{"formula": "Cu2 Sn1 Te3", "sg": "Cmc21", "xc": "DFT-r2SCAN", "cell volume V (24 atoms) [Å³]": 689.5, "volume per atom [Å³]": 28.73}
{"formula": "half-Heusler ScAuSn", "sg": "F-43m", "xc": "RPBE", "unit-cell volume (Z = 4) [Å³]": 282.6}
{"formula": "As4 Ge1 Mg2 Si1", "sg": "I-4", "xc": "r²SCAN+rVV10", "unit cell volume [Å³]": 380.9, "number of atoms in the cell": 16}
{"formula": "I3 Sc1", "sg": "P-31m", "xc": "rev-vdW-DF2", "cell volume (8 atoms) [Å³]": 305.1, "volume per atom [Å³]": 38.14}
{"formula": "As2 Ba1 Ca1", "sg": "P-6m2", "xc": "DFT (LDA)", "cell volume (4 atoms) [Å³]": 118.4}
{"formula": "Sn3Se2I2", "sg": "C2/m", "xc": "DFT-PBEsol", "volume of the conventional unit cell (14 atoms) [Å³]": 467.5}
{"formula": "Br1 Cs1 F2", "sg": "C2/m", "xc": "DFT-HSE06", "volume of the conventional unit cell (Z = 2) [Å³]": 258.8, "volume per atom [Å³]": 32.35}
{"formula": "Hf1 P6 Sc3 Ta2", "sg": "C2/m", "xc": "r²SCAN+rVV10+SOC", "unit-cell volume [Å³]": 415.9, "number of atoms in the cell": 24, "volume per atom [Å³]": 17.33}
{"formula": "B1 Fe6 Ga2", "sg": "P-62m", "xc": "DFT-r2SCAN", "unit-cell volume [Å³]": 104.3, "number of atoms in the cell": 9}
{"formula": "B2 PdCu", "xc": "OFR2", "unit cell volume (Z = 1) [Å³]": 26.04}
{"formula": "As1 Be1 K4 P1", "sg": "R3m", "xc": "PET-MAD-S 1.6 (machine-learned potential)", "volume of the conventional unit cell (hexagonal axes) [Å³]": 690.7, "number of atoms in the cell": 21}
{"formula": "Ge1 Pb2", "sg": "I-4m2", "xc": "DFT-PBE", "unit-cell volume (12 atoms) [Å³]": 442.2}
{"formula": "Ge1 O1", "sg": "P212121", "xc": "DFT-r2SCAN", "volume of the unit cell [Å³]": 246.7, "number of atoms in the cell": 16}
{"formula": "LiGaGe2N4", "sg": "P21", "xc": "DFT-r2SCAN", "conventional cell volume (Z = 2) [Å³]": 176.0, "volume per atom [Å³]": 11.00}
{"formula": "TaCuNiAl", "sg": "P4mm", "xc": "DFT-r2SCAN", "conventional cell volume [Å³]": 53.25, "number of atoms in the cell": 4, "volume per atom [Å³]": 13.31}
{"formula": "K2PbO3", "sg": "Cmcm", "xc": "SevenNet-0 (machine-learned potential)", "unit cell volume (24 atoms) [Å³]": 474.1, "volume per atom [Å³]": 19.75}
{"formula": "B5 N3 Sb2", "sg": "Imm2", "xc": "PBEsol+SOC", "unit-cell volume (20 atoms) [Å³]": 212.5, "volume per atom [Å³]": 10.62}
{"formula": "C9H19O5P", "sg": "P-1", "xc": "r²SCAN+rVV10", "volume of the unit cell [Å³]": 512.7, "number of atoms in the cell": 68}
{"formula": "Ag3Cu2CoSn2", "sg": "R3m", "xc": "MACE-MPA-0 (machine-learned potential)", "cell volume V (hexagonal axes) [Å³]": 405.5, "number of formula units Z": 3}
{"formula": "Se2 Sn1", "sg": "R-3m", "xc": "r²SCAN+D3(BJ)", "cell volume V (hexagonal axes, 9 atoms) [Å³]": 240.5}
{"formula": "Bi1 K2 Nb1 O6", "sg": "Fm-3m", "xc": "DFT-r2SCAN", "unit-cell volume (40 atoms) [Å³]": 553.0, "volume per atom [Å³]": 13.83}
{"formula": "Ag3La2GaO6", "sg": "C2/m", "xc": "SevenNet-0 (machine-learned potential)", "cell volume V (24 atoms) [Å³]": 411.5, "volume per atom [Å³]": 17.15}
{"formula": "alpha-PbO2-type SnO2", "xc": "SCAN", "unit cell volume [Å³]": 142.5, "number of atoms in the cell": 12}
{"formula": "B3 H2 Na3 O7", "sg": "Pnma", "xc": "DFT-r2SCAN", "cell volume V (60 atoms) [Å³]": 600.6}
{"formula": "Ge1 Pd8 Te1", "sg": "P-4", "xc": "r²SCAN+rVV10", "conventional cell volume (10 atoms) [Å³]": 160.4}
{"formula": "Ni1 Pd2 Zn1", "sg": "Pmm2", "xc": "DFT (LDA)", "unit-cell volume (4 atoms) [Å³]": 51.38}
{"formula": "B6 Ta2 Yb1", "sg": "P6/mmm", "xc": "DFT-r2SCAN", "unit cell volume (9 atoms) [Å³]": 87.48}
{"formula": "In1 La1 Pt1", "sg": "P-62m", "xc": "PET-MAD-S 1.6 (machine-learned potential)", "unit cell volume [Å³]": 215.0, "number of formula units Z": 3}
{"formula": "Sr5Nb16O32", "sg": "C2", "xc": "DFT-r2SCAN", "unit cell volume [Å³]": 1527, "number of atoms in the cell": 106}
{"formula": "NiFe2Co", "sg": "P-6m2", "xc": "PET-OMat-S (machine-learned potential)", "unit-cell volume [Å³]": 44.81, "number of atoms in the cell": 4, "volume per atom [Å³]": 11.20}
{"formula": "Bi1 Br2 Cs1 F2", "sg": "P4/mmm", "xc": "DFT-r2SCAN", "unit-cell volume (Z = 1) [Å³]": 197.1}
{"formula": "Cu2 I4 Mn1", "sg": "Fmm2", "xc": "DFT-PBEsol", "conventional cell volume [Å³]": 853.7, "number of atoms in the cell": 28, "volume per atom [Å³]": 30.49}